Q: What does r2SCAN+rVV10 give for AgSbO(SeO3)2 (110) [Cmcm] (O termination above a half-occupied layer of Ag, Se and 3 O)?
A: The surface energy is 0.52 J/m².

Q: What does r2SCAN+rVV10 give for Sc2Zn2O (110) [Fd-3m]?
A: The surface energy is 0.81 J/m².

Task: estimate the r2SCAN result for the (001) surface of Rb3BAs2 [C2/c].
Answer: surface energy 0.24 J/m²

Task: estimate the r2SCAN result for antiperovskite Fe3RhN (111) (a half-occupied layer of N termination above Fe3Rh).
Answer: surface energy 2.09 J/m²

Q: What does r2SCAN give for Ba3SrLa4V8O24 (101) [P4/mmm] (remark: may be polar)?
A: The surface energy is 1.32 J/m².

Q: What does r2SCAN give for TbY3O6 (111) [Ia-3]?
A: The surface energy is 1.07 J/m².

Task: estimate the r2SCAN result for Re5Ge3 (112) [I4/mcm] (remark: perhaps lowered by a distortion).
Answer: surface energy 1.14 J/m²

Q: What does WC give for Au2Ag3Zn6 (100) [C2/m] (film thickness 12.5 Å) (remark: doubtful: it includes the strain energy of another functional's geometry)?
A: The surface energy is 1.09 J/m².

Task: estimate the r2SCAN result for ordered Sn0.125Ge0.875 (111) [P-43m].
Answer: surface energy 1.12 J/m²

Q: What does r2SCAN give for Ti5CuGa3 (10-10) [P6_3/mcm]?
A: The surface energy is 1.80 J/m².

Task: estimate the r2SCAN result for GaVO2 (01-15) [R-3m] (a half-occupied layer of Ga termination above O).
Answer: surface energy 1.09 J/m²

Task: estimate the r2SCAN result for ordered CuSe0.5S0.5 (010) [Pna2_1].
Answer: surface energy 0.43 J/m²

Q: What does LDA give for Ba5Ca (110) [Amm2] (film thickness 9.1 Å) (remark: doubtful: it includes the strain energy of another functional's geometry)?
A: The surface energy is 0.52 J/m².

Task: estimate the HSE06 result for K2N2Cl (010) [C2/m] (film thickness 12.6 Å) (remark: doubtful: it includes the strain energy of another functional's geometry).
Answer: surface energy 0.22 J/m²

Task: estimate the r2SCAN result for Cs15Au16 (221) [Pmm2].
Answer: surface energy 0.18 J/m²

Task: estimate the r2SCAN result for CmSi2 (112) [I4_1/amd] (Si termination above Cm).
Answer: surface energy 0.80 J/m²

Q: What does r2SCAN give for BeW3O7 (10-12) [P6_3] (remark: may be polar)?
A: The surface energy is 1.86 J/m².

Task: estimate the r2SCAN result for Zr(SeO3)2 (001) [P2_1/c] (Se (out of SeO) termination above O, O (out of SeO), O, Zr, O, SeO, O, O, SeO and O).
Answer: surface energy 0.30 J/m²

Task: estimate the r2SCAN result for full-Heusler Co2FeGe (331).
Answer: surface energy 2.23 J/m²

Task: estimate the r2SCAN result for the (123) surface of Ag2FeSnSe4 [I-4] (remark: may be polar).
Answer: surface energy 0.36 J/m²

Task: estimate the r2SCAN result for the (010) surface of Tl2Cu2GeTe4 [Fmm2].
Answer: surface energy 0.17 J/m²

Task: estimate the r2SCAN+rVV10 result for NaAgIn2Se4 (01-18) [R-3m].
Answer: surface energy 0.42 J/m²

Q: What does r2SCAN give for Ag2Cr2TiSe6 (10-10) [P-31m] (film thickness 5.4 Å)?
A: The surface energy is 0.85 J/m².

Q: What does LDA give for CsGaSe2 (001) [C2/c] (film thickness 11.3 Å) (remark: doubtful: it includes the strain energy of another functional's geometry)?
A: The surface energy is 0.42 J/m².

Q: What does r2SCAN give for ZnAl2SiN4 (102) [I-42m]?
A: The surface energy is 2.47 J/m².

Q: What does r2SCAN give for the (001) surface of post-perovskite MgGeO3 [Cmcm]?
A: The surface energy is 1.10 J/m².

When W (Im-3m) is measured, the mean surface energy is 2.9 J/m² (crystal-vapour).
Task: estimate the PBEsol result for beta-W (311) (film thickness 4.4 Å).
Answer: surface energy 3.75 J/m²

Task: estimate the r2SCAN result for Al2HfO5 (011) [Cmcm].
Answer: surface energy 1.07 J/m²

Task: estimate the PBEsol result for Pt2AuSn4 (0001) [R-3m] (film thickness 9.2 Å).
Answer: surface energy 0.91 J/m²

Q: What does r2SCAN give for AgRuO4 (001) [I4_1/a] (2 O termination above AgRu, pattern: 2 of 2 that end so)?
A: The surface energy is 0.27 J/m².

Task: estimate the r2SCAN result for the (110) surface of Rb32AcTi7O31F [P1].
Answer: surface energy 0.35 J/m²

Task: estimate the HSE06 result for Ba3Ag2Sn2 (010) [C2/m] (film thickness 7.4 Å) (remark: doubtful: it includes the strain energy of another functional's geometry).
Answer: surface energy 0.61 J/m²